DFT results

DFT (r2SCAN) predicts that Tl2Ba(CO3)2 in #166 has an E above hull of 52 meV per atom, a cohesive energy of 5.23 eV/atom, a theoretical density of 5.85 g/cm3 and a formation energy with SOC of -1.697 eV/atom. r2SCAN with HSE06 band edges predicts that an interstitial hydrogen atom (H_{i}) in KSc2F7 in #65 (in the growth that favours it most) has a formation energy with the Fermi level at midgap of 0.56 eV. r2SCAN+rVV10 with HSE06 band edges predicts that Pmn21 Cu3PSe4(010) on P-3m1 CaMg2As2(0001) has a valence band step from CaMg2As2 to Cu3PSe4 of -0.610 eV and a conduction band step from CaMg2As2 to Cu3PSe4 of -1.38 eV. r2SCAN+rVV10 predicts that C6H6NO8PrS in #2 has a m_e* (DOS) of 8.8 m0, an effective conduction band density of states (300 K) of 6.6e+20 cm^-3, an energy offset of the second conduction band from the first of 0.07 eV, a hole effective mass of 15 m0, a hole density-of-states effective mass of 12 m0 and a 300 K effective density of valence-band states N_V of 1e+21 cm^-3. r2SCAN + SOC gives Na2Li3AuO4 in #12 a spin-splitting energy ΔE (VB) of 0.00 meV, a valence-band spin-splitting coefficient α of 0.00 eV Å, an energy separation of the spin-split conduction bands of 0.00 meV and a coefficient α of the linear-in-k spin splitting in the conduction band of 0.00 eV Å. r2SCAN+rVV10 shifted to the HSE06 gap predicts that Tl2MgCdBr6 in R-3 has a photon energy at which the direct absorption coefficient reaches 1 μm⁻¹ of 3.66 eV, a calculated energy difference ΔE (absorption onset minus band gap) of 0.40 eV, a photon energy at which the direct absorption coefficient reaches 10 μm⁻¹ of 4.79 eV, a direct-transition absorption coefficient α(589 nm) of 0.00 per μm and a limiting efficiency of a 0.5-micrometre-thick solar cell based on the direct absorption spectrum of 0.6 %. DFT (r2SCAN) gives Ti2NbC2Si in #186 a formation energy per atom of -0.9 eV/atom. DFT (r2SCAN) predicts that LaRuAl4Ge2 in P4/mmm has an interband contribution to ε_2 at 3 eV of 16 and an interband contribution to ε_2 at 5 eV of 9.0. DFT (r2SCAN) predicts that the 193Ir Mössbauer effect in Y2MgIr in #123 has an Ir Mössbauer isomer shift with respect to iridium metal of 1.70 mm/s. DFT (r2SCAN) gives BaTiTeO6 in #149 a hole effective mass in the ab plane of 5.0 m0 and a hole mass parallel to the c-axis of 1.9 m0. DFT (r2SCAN) predicts that Ca2GaNbO6 (111) in #12 (terminated by half a plane of O, with half a plane of O and O beneath) has an outward shift δz of outer O atoms with respect to mid-slab of -0.14 Å. r2SCAN+rVV10 with HSE06 band edges predicts that substitutional fluorine on the oxygen site (F_{O}) in C4H8Li2O8 in #2 (site 2i at 0.34 0.23 0.47) has a 0–0 transition energy for hole capture starting from charge state 0 of 3.70 eV, a Franck-Condon shift d_FC for capture of a hole by a center of charge 0 of 2.01 eV, a mean phonon energy ħω for hole capture at q = 0 of 117 meV, a lower bound on the Huang–Rhys factor S for hole capture in charge state 0 of 17.2, a classical barrier for nonradiative hole capture in charge state 0 of 0.35 eV and a peak photon energy emitted if hole capture by the 0 charge state is radiative of 1.69 eV.